Calculated properties

| crystal | symmetry | method | result |
|---|---|---|---|
| LaMgZn | Pmma | r2SCAN | G-modulus 18.6 GPa; modulus of elasticity 48.3 GPa; Poisson coefficient 0.30; calculated density 4.98 g/cm^3; inverse volume compressibility 38.9 GPa; universal anisotropy index A^U 0.74 |
| Au4Nb | I4/mmm | r2SCAN | G-modulus 29.7 GPa; modulus of elasticity 83.9 GPa; Poisson coefficient 0.41; calculated density 16.7 g/cm^3; inverse volume compressibility 161 GPa; universal anisotropy index A^U 1.4 |
| CdO5Zn4 | I-4 | r2SCAN | G-modulus 34 GPa; modulus of elasticity 95 GPa |
| INpO5 | Pna2_1 | r2SCAN | G-modulus 23.2 GPa; modulus of elasticity 56.4 GPa; Poisson coefficient 0.21; calculated density 6.30 g/cm^3; inverse volume compressibility 30.6 GPa; universal anisotropy index A^U 5.0 |
| IrNTi2 | R-3m | r2SCAN | G-modulus 110 GPa; modulus of elasticity 289 GPa; Poisson coefficient 0.31; calculated density 10.2 g/cm^3; inverse volume compressibility 253 GPa; universal anisotropy index A^U 2.1 |
| Ir2Ni2Pt | C2/m | r2SCAN | G-modulus 132 GPa; modulus of elasticity 342 GPa |
| AgMnSrTe3 | P2_1/m | r2SCAN+rVV10 | G-modulus 10.6 GPa; modulus of elasticity 29.1 GPa; Poisson coefficient 0.37; calculated density 6.32 g/cm^3; inverse volume compressibility 33.4 GPa; universal anisotropy index A^U 2.6 |
| C13H18N2O4 | Cc | r2SCAN+rVV10 | G-modulus 4.4 GPa; modulus of elasticity 11.7 GPa; Poisson coefficient 0.34; calculated density 1.36 g/cm^3; inverse volume compressibility 11.3 GPa; universal anisotropy index A^U 4.6 |
| LiSnCl3 | R3c | r2SCAN+rVV10 | G-modulus 7 GPa; modulus of elasticity 19 GPa |
| CrPt4Ru | Pmmm | PBEsol | G-modulus 138 GPa; modulus of elasticity 355 GPa |
| Al3CrTi4 | P4/mmm | r2SCAN | G-modulus 57.2 GPa; modulus of elasticity 149 GPa; Poisson coefficient 0.30; calculated density 4.32 g/cm^3; inverse volume compressibility 123 GPa; universal anisotropy index A^U 2.3 |
| AuPd4Sn | C2/m | r2SCAN | G-modulus 41.5 GPa; modulus of elasticity 115 GPa; Poisson coefficient 0.38; calculated density 12.8 g/cm^3; inverse volume compressibility 165 GPa; universal anisotropy index A^U 1.3 |
| La2MgAg | P4/mmm | r2SCAN | G-modulus 20.6 GPa; modulus of elasticity 53.4 GPa; Poisson coefficient 0.29; calculated density 5.77 g/cm^3; inverse volume compressibility 42.8 GPa; universal anisotropy index A^U 0.89 |
| O9V2Zn4 | P2_1 | r2SCAN | G-modulus 36.4 GPa; modulus of elasticity 98.3 GPa; Poisson coefficient 0.35; calculated density 4.67 g/cm^3; inverse volume compressibility 109 GPa; universal anisotropy index A^U 0.12 |
| Cl6CuMnTl2 | I4/m | r2SCAN+U | G-modulus 13.1 GPa; modulus of elasticity 34.4 GPa; Poisson coefficient 0.31; calculated density 5.04 g/cm^3; inverse volume compressibility 29.6 GPa; universal anisotropy index A^U 0.85 |
| spinel AlO4V2 | Fd-3m | r2SCAN | G-modulus 92 GPa; modulus of elasticity 241 GPa |
| TaTi | P4/nmm | r2SCAN | G-modulus 43 GPa; modulus of elasticity 116 GPa |
| MgO2Zn | P3m1 | r2SCAN | G-modulus 46.4 GPa; modulus of elasticity 125 GPa; Poisson coefficient 0.35; calculated density 4.28 g/cm^3; inverse volume compressibility 136 GPa; universal anisotropy index A^U 0.02 |
| ZnReF6 | R-3 | r2SCAN | G-modulus 24.4 GPa; modulus of elasticity 57.1 GPa; Poisson coefficient 0.17; calculated density 5.85 g/cm^3; inverse volume compressibility 24.7 GPa; universal anisotropy index A^U 3.6 |
| CoMn6Ni | P4/mmm | r2SCAN | G-modulus 82.8 GPa; modulus of elasticity 201 GPa; Poisson coefficient 0.21; calculated density 7.30 g/cm^3; inverse volume compressibility 116 GPa; universal anisotropy index A^U 1.1 |
| AlF6Ru | R-3 | r2SCAN | G-modulus 44.8 GPa; modulus of elasticity 102 GPa; Poisson coefficient 0.14; calculated density 4.40 g/cm^3; inverse volume compressibility 43.2 GPa; universal anisotropy index A^U 3.9 |
| CaLaNO | R3m | r2SCAN | G-modulus 60.3 GPa; modulus of elasticity 153 GPa; Poisson coefficient 0.27; calculated density 5.24 g/cm^3; inverse volume compressibility 110 GPa; universal anisotropy index A^U 0.16 |
| Mg3MnSe4 | Pmn2_1 | r2SCAN+rVV10 | G-modulus 15.8 GPa; modulus of elasticity 43.1 GPa; Poisson coefficient 0.36; calculated density 3.57 g/cm^3; inverse volume compressibility 52.0 GPa; universal anisotropy index A^U 0.08 |
| GaGeSc | Cmmm | r2SCAN | G-modulus 43.3 GPa; modulus of elasticity 111 GPa; Poisson coefficient 0.28; calculated density 5.81 g/cm^3; inverse volume compressibility 83.7 GPa; universal anisotropy index A^U 0.55 |